rVV10 predicts that CSe2 in Pa-3 has a volume of the conventional unit cell of 347.3 Å³ and a number of atoms in the cell of 12.